1. Ba2NbRuO6 (Fm-3m): DFT-PBE cell volume (40 atoms) 540.4 Å³
2. Al3InP4 (Cm): GAM cell volume 347.7 Å³, number of formula units Z 2